Calculated properties

r2SCAN+rVV10 run on Zn2AsCl [I-42d] finished: net moment per formula unit = 0.00 μB
rev-vdW-DF2 run on PdNiF10 [P-1] (remark: another spin order may be lower) finished: net magnetic moment per formula unit = 2.24 μB
hybrid DFT (HSE06) run on Ba2CsI5 [Cmcm] finished: net moment = 0.00 μB/formula unit
HISS run on Hf4Mn2FeCo5 [C2/m] (remark: another spin order may be lower) finished: total spin moment = 12.81 μB/formula unit
HSE06+D3 run on Bi2Se3 [Pnma] finished: total magnetic moment = 0.00 μB per formula unit
PBE+U run on VNiLiO4 [Imma] finished: total spin moment = 0.00 μB/formula unit
DFT (r2SCAN) run on SnAg [P63/mmc] finished: net magnetic moment = 0.00 μB per formula unit
DFT (r2SCAN) run on marcasite-type NiSb2 finished: net magnetic moment per formula unit = 0.00 μB
DFT (r2SCAN) run on C14 Fe2Sc finished: net moment per formula unit = 3.43 μB
DFT (r2SCAN) run on Nb2Fe2LuLaCa2SrAs2N6S [I4mm] finished: total magnetic moment = 0.00 μB per formula unit
r2SCAN+rVV10 run on Ni3Sb [R-3m] (remark: another spin order may be lower) finished: net magnetic moment per formula unit = 1.12 μB
DFT (r2SCAN) run on BeB2S4 [I-4] finished: total spin moment per formula unit = 0.00 μB
DFT (r2SCAN) run on LiMg4HgTl4 [P63/mmc] finished: net moment = 0.00 μB per formula unit
DFT (r2SCAN) run on Fe2BiSbO6 [Cmc21] finished: total magnetic moment per formula unit = 0.00 μB
DFT (r2SCAN) run on GaAuMg [P-62m] finished: total spin moment = 0.00 μB per formula unit
r2SCAN+D4 run on Bi2Se2Cl7 [P4/n] finished: magnetic moment = 0.00 μB/formula unit